{"formula": "BiMg2O2(PO4)", "sg": "#62", "case": "O-site vacancy (V_O), Wyckoff 8d, x = 0.0, y = 0.5, z = 0.83", "xc": "DD-RSH-CAM", "remark": "further charges may be stable", "(2+/0) thermodynamic transition level above the valence band edge [eV]": 3.67, "(2+/0) thermodynamic transition level below the conduction band edge [eV]": 2.89}
{"formula": "Au2GeP2", "sg": "#12", "xc": "DFT (r2SCAN)", "NN P–P separation [Å]": 2.20, "shortest Au–P distance [Å]": 2.35, "shortest Ge–P distance [Å]": 2.37}
{"formula": "La6PaO12", "sg": "#148", "xc": "DFT (r2SCAN)", "magnetic Curie temperature [K]": 77, "magnetic transition temperature (MFA) [K]": 112, "θ_CW [K]": 112, "total magnon bandwidth W_mag [meV]": 703}
{"formula": "Mg6ZnBi", "sg": "#38", "xc": "DFT (r2SCAN)", "⟨q_Bader⟩(Zn) [e]": -1.92, "⟨q_Bader⟩(Bi) [e]": -2.37}
{"formula": "NiCu15", "sg": "#187", "xc": "DFT (r2SCAN)", "atomic volume [Å³ per atom]": 11.4}
{"formula": "Hf2Sn3S2Se8", "sg": "#156", "xc": "r2SCAN+D3(BJ)", "remark": "doubtful", "c lattice constant [Å]": 30.82}
{"formula": "Zr2PdSi2", "sg": "#71", "xc": "MS1", "atomic volume [Å³ per atom]": 16.9}
{"formula": "ZnNiOS", "sg": "P63mc", "xc": "DFT (r2SCAN)", "θ_CW [K]": -152}
{"formula": "Rb4HgSb2", "sg": "#166", "xc": "DFT (r2SCAN)", "remark": "without LO-TO splitting", "highest phonon wavenumber at q = 0 (without LO–TO splitting) [cm^-1]": 187}
{"formula": "B3 beryllium selenide", "case": "(001)-plane biaxial strain: +3%, cell clamped out of plane", "xc": "DD-r2SCANH", "calculated lowest direct band-gap energy E_dir [eV]": 5.385, "experimental value": "unstrained BeSe (zincblende, F-43m): smallest direct gap = 5.5 eV (direct gap at zone centre)"}
{"formula": "Ba3SnP3", "sg": "#14", "case": "(100)-oriented surface, half a plane of Ba termination above P, from the bulk band edges", "xc": "hybrid DFT (HSE06)", "surface electron affinity (EA) [eV]": 0.86}
{"formula": "Y2FeC2", "sg": "C2/m", "xc": "DFT (r2SCAN)", "elastic stiffness constant C11 [GPa]": 198, "elastic stiffness constant C12 [GPa]": 55.1, "elastic stiffness constant C13 [GPa]": 36.2, "elastic stiffness constant C22 [GPa]": 256, "elastic stiffness constant C23 [GPa]": 43.5, "elastic stiffness constant C33 [GPa]": 195}